We ran r²SCAN on tetragonal YLa2O4Br (P4/mmm) and found that its energy of formation is -3.51 eV/atom.
We ran r²SCAN+rVV10 on monolayer PtSe2 contacted by PdBi2 and found that its unrelaxed work of separation is 0.413 J/m², its spacing is 3.181 Å, its work function of the contact is 3.826 eV and its change of vacuum level on adding the sheet is 0.852 eV.
We ran r²SCAN+rVV10 on hexagonal BiSr3N (P6_3/mmc) (temperature: 600 K) and found that its lattice thermal conductivity (a) is 0.85 W/(m K), its lattice thermal conductivity (b) is 0.85 W/(m K) and its lattice thermal conductivity (c) is 3.0 W/(m K).
When orthorhombic Sn3Co6MnZr2 (Immm) is calculated with r²SCAN, the energy of formation is -0.30 eV/atom.
When orthorhombic AlYSe3 (Cmc2_1) (temperature: 300 K) is calculated with r²SCAN+rVV10, the frequency below which heat is carried (50%) is 34 cm-1 and the frequency below which heat is carried (90%) is 113 cm-1.
We ran rVV10 on rhombohedral SnS2 (R-3m) and found that its energy relative to the octahedral (1T) structure is 0.60 meV/atom.
We ran r²SCAN on rhombohedral MoV2Ti4 (R-3m) and found that its quadrupole coupling size (Mo) is 4.31 MHz and its highest NQR line (Mo) is 1.29 MHz.
When trigonal SnCrTlBr6 (P312) is calculated with r²SCAN+U+rVV10, the field gradient Vzz (Tl) is -1.81 ×10²¹ V/m², the field gradient's asymmetry (Tl) is 0.01, the field gradient Vzz (Cr) is 0.126 ×10²¹ V/m², the field gradient's asymmetry (Cr) is 0.07, the quadrupole coupling size (Cr) is 0.459 MHz and the highest NQR line (Cr) is 0.229 MHz.
We ran r²SCAN on SrB2S4 (P21/c) (at 300 K) and found that its lattice thermal conductivity is 2.1 W/(m K), its isotopically pure lattice thermal conductivity is 2.2 W/(m K), its lattice thermal conductivity in 100 nm grains is 1.7 W/(m K), its lattice thermal diffusivity is 1.3 mm²/s, its isochoric heat capacity is 1.68 MJ/(m³ K) and its heat capacity weighted anharmonic linewidth percent of frequency is 1.7.
When triclinic CrAl3Ca4SiBO14 (P1) is calculated with r²SCAN+U (remark: without LO-TO splitting), the top optical phonon is 1049 cm-1.
When tetragonal NbZr4C5 (I4/mmm) is calculated with r²SCAN, the plasma frequency is 4.28 eV, the rms Fermi velocity is 6.59 ×10⁵ m/s, the resistivity times mean free path is 18.0 ×10⁻¹⁶ Ω m², the lowest plasma frequency is 4.17 eV, the highest plasma frequency is 4.50 eV and the resistivity times mean free path along best axis is 16.8 ×10⁻¹⁶ Ω m².
When hexagonal Ru2Ag (P6_3/mmc) is calculated with optB88-vdW, the energy of formation is 0.30 eV/atom.
We ran r²SCAN on hexagonal HgMgTh (P-62m) and found that its absorption of a small sphere in water (400 to 700 nm) is 19 μm²/μm³ and its absorption of a small sphere in water (700 to 1350 nm) is 3.3 μm²/μm³.
When monoclinic CaGeO3 (001) (C2/c) (10.7 Å thick film) is calculated with HSE, the mean distance to the nearest neighbour is 1.839 Å, the distance between the film's outermost nuclei is 9.649 Å and the shortest distance between two atoms is 1.694 Å.
We ran r²SCAN on trigonal ZnFeV (P3m1) and found that its permittivity at 633 nm (ε1) is 4.3 and its permittivity at 633 nm (ε2) is 28.
We ran r²SCAN on orthorhombic Zn6Au5Sc (Immm) and found that its states at the Fermi level per eV per atom of its element (Sc 3d) is 0.87, its states at the Fermi level per eV per atom of its element (Au 5d) is 0.064 and its states at the Fermi level per eV per atom of its element (Zn 3d) is 0.006.